Q: What does r²SCAN+rVV10 give for CsAgBiCl6 in C2?
A: The me* (DOS) is 13 m₀, the effective density of states in the conduction band at room temperature is 1.2e+21 cm⁻³, the E(next same-spin CB) − E(lowest CB) is 3.44 eV, the hole effective mass is 21 m₀, the hole density-of-states effective mass is 9.2 m₀ and the Nv at room temperature is 7e+20 cm⁻³.

Q: What does r²SCAN+rVV10 give for orthorhombic C10H14N8O5 in Pmmn?
A: The me* (DOS) is 7.4 m₀, the effective density of states in the conduction band at room temperature is 5e+20 cm⁻³, the energy of the next conduction band above the lowest one is 0.00 eV, the hole effective mass is 3.0 m₀, the hole density-of-states effective mass is 4.6 m₀ and the Nv at room temperature is 2.5e+20 cm⁻³.

Task: estimate the r2SCAN result for orthorhombic La2CuSbS5 in Cmc2_1.
Answer: me* (DOS) 1.2 m₀, effective density of states in the conduction band at room temperature 3.4e+19 cm⁻³, energy of the next conduction band above the lowest one 0.32 eV, hole effective mass 1.1 m₀, hole density-of-states effective mass 2.2 m₀ and Nv at room temperature 8.2e+19 cm⁻³

Q: What does r²SCAN+rVV10 give for rhombohedral Na8OI3Br3 in R-3m?
A: The me* (DOS) is 0.39 m₀, the effective density of states in the conduction band at room temperature is 6e+18 cm⁻³, the energy of the next conduction band above the lowest one is 0.95 eV, the hole effective mass is 7.3 m₀, the hole density-of-states effective mass is 7.4 m₀ and the Nv at room temperature is 5.1e+20 cm⁻³.

Q: What does r²SCAN+U give for tetragonal KMnCl2F in P4/mmm?
A: The me* (DOS) is 0.44 m₀, the effective density of states in the conduction band at room temperature is 7.2e+18 cm⁻³, the E(next same-spin CB) − E(lowest CB) is 0.14 eV, the hole effective mass is 4.3 m₀, the hole density-of-states effective mass is 13 m₀ and the Nv at room temperature is 1.1e+21 cm⁻³.

Q: What does r²SCAN+rVV10 give for monoclinic Rb2VS3 in C2/m?
A: The me* (DOS) is 3.2 m₀, the effective density of states in the conduction band at room temperature is 1.5e+20 cm⁻³, the energy of the next conduction band above the lowest one is 0.42 eV, the hole effective mass is 4.1 m₀, the hole density-of-states effective mass is 8.4 m₀ and the Nv at room temperature is 6.2e+20 cm⁻³.

Task: estimate the r²SCAN+rVV10 result for monoclinic C12H13ClN2O3 in P2_1.
Answer: me* (DOS) 14 m₀, effective density of states in the conduction band at room temperature 1.3e+21 cm⁻³, energy of the next conduction band above the lowest one 0.00 eV, hole effective mass 13 m₀, hole density-of-states effective mass 10 m₀ and Nv at room temperature 8.2e+20 cm⁻³

Q: What does r²SCAN+U give for SrCoO3 in C2221?
A: The me* (DOS) is 3.8 m₀, the effective density of states in the conduction band at room temperature is 1.9e+20 cm⁻³, the E(next same-spin CB) − E(lowest CB) is 0.25 eV, the hole effective mass is 12 m₀, the hole density-of-states effective mass is 20 m₀ and the Nv at room temperature is 2.2e+21 cm⁻³.

Q: What does r2SCAN give for Rb2CaThO4 in P2/m?
A: The me* (DOS) is 0.73 m₀, the effective density of states in the conduction band at room temperature is 1.6e+19 cm⁻³, the energy of the next conduction band above the lowest one is 0.16 eV, the hole effective mass is 1.8 m₀, the hole density-of-states effective mass is 2.3 m₀ and the Nv at room temperature is 8.9e+19 cm⁻³.

Q: What does r2SCAN give for PrMo2SbO9 in C2/c?
A: The me* (DOS) is 3.8 m₀, the effective density of states in the conduction band at room temperature is 1.9e+20 cm⁻³, the energy of the next conduction band above the lowest one is 0.00 eV, the hole effective mass is 12 m₀, the hole density-of-states effective mass is 7.1 m₀ and the Nv at room temperature is 4.8e+20 cm⁻³.

Q: What does r²SCAN+U+rVV10 give for Cs2SrFeBr6 in C2/m?
A: The me* (DOS) is 14 m₀, the effective density of states in the conduction band at room temperature is 1.4e+21 cm⁻³, the E(next same-spin CB) − E(lowest CB) is 0.09 eV, the hole effective mass is 23 m₀, the hole density-of-states effective mass is 13 m₀ and the Nv at room temperature is 1.1e+21 cm⁻³.

Q: What does r2SCAN give for tetragonal Mg30ZnNbO32 in P4/mmm?
A: The me* (DOS) is 0.23 m₀, the effective density of states in the conduction band at room temperature is 2.8e+18 cm⁻³, the E(next same-spin CB) − E(lowest CB) is 1.77 eV, the separation between the spin-up and spin-down conduction band minima is 0.11 eV, the hole effective mass is 50 m₀ and the hole density-of-states effective mass is 16 m₀.